r²SCAN+U predicts that Ba2YFe3O8 in P4/mmm, no. 123 (for T = 300 K) has a median speed (heat carriers along the best direction) of 2.7 km/s and a median lifetime (heat carriers along the best direction) of 5.2 ps.
r²SCAN predicts that beta-Cu2V2O7 in C2/c (at 300 K) has a median speed (heat carriers) of 2.4 km/s.